{"compound": "HgKCsO2", "space_group": "I4mm, no. 107", "method": "r2SCAN meta-GGA", "E above hull [meV atom⁻¹]": 41, "crystal binding energy relative to isolated atoms [eV/atom]": 2.67, "ρ [g/cm3]": 5.30, "formation energy with SOC [eV/atom]": -1.150}
{"compound": "Fe2IrZn", "space_group": "Cmmm", "system": "spins parallel", "method": "r2SCAN meta-GGA", "remark": "doubtful: it relaxed to a cell whose proportions differ from the given one's by over 8%", "total magnetic moment per atom [μB/atom]": 1.63}
{"compound": "willemite-type Zn2GeO4", "system": "electron carriers", "method": "r2SCAN+SOC", "900 K Seebeck coefficient when doped to 1e+18 carriers per cubic centimeter [uV/K]": -486, "900 K Seebeck coefficient when doped to 1e+19 carriers per cubic centimeter [uV/K]": -291, "900 K Seebeck coefficient when doped to 1e+20 carriers per cubic centimeter [uV/K]": -121}
{"compound": "AlPt2MgLa", "space_group": "I-4m2, no. 119", "method": "r2SCAN meta-GGA", "imaginary part of the interband dielectric function at 3 eV": 11, "imaginary part of the interband dielectric function at 5 eV": 6.8}
{"compound": "C12H10Br4Hg2N4", "space_group": "P-1, no. 2", "method": "r2SCAN+rVV10", "NN C–H separation [Å]": 1.08, "NN C–N separation [Å]": 1.29, "NN Hg–N separation [Å]": 2.30, "NN Hg–Br separation [Å]": 2.52}
{"compound": "Pd2VTe6", "space_group": "Pnnm", "method": "r2SCAN+rVV10", "E_form [eV/atom]": -0.34}
{"compound": "AmCe4N5", "space_group": "I4/mmm, no. 139", "method": "r2SCAN meta-GGA", "real part of the dielectric function at 633 nm": 6.6, "imaginary part of the dielectric function at 633 nm": 4.6}
{"compound": "In0.25Ga0.75As/GaAs(001) heterojunction with an interfacial C_As defect", "system": "1.56×10¹⁴ per cm²", "method": "HSE06 hybrid DFT", "ΔE_seg (GaAs bulk → interface) [eV]": -0.09, "ΔE_seg (In0.25Ga0.75As bulk → interface) [eV]": 0.02, "solute energy within In0.25Ga0.75As referenced to that within GaAs [eV]": -0.11}
{"compound": "In2Au9Ca3", "space_group": "Immm, no. 71", "method": "r2SCAN meta-GGA", "electronic DOS at the Fermi energy [per eV per atom]": 0.29}
{"compound": "Ga2Mn2YC", "space_group": "P4/mmm, no. 123", "system": "-1% uniaxial strain along [100]", "method": "HSE06 hybrid DFT", "lowest optical phonon frequency at Γ (imaginary shown as negative) [cm^-1]": 136.3}
{"compound": "PtRuLa2Si6", "space_group": "Amm2, no. 38", "method": "HSE06 hybrid DFT", "compression modulus [GPa]": 127}
{"compound": "AlScY2N4", "space_group": "Pmmm, no. 47", "method": "HSE06 hybrid DFT", "lowest optical phonon frequency at Γ (imaginary shown as negative) [cm^-1]": -302.0}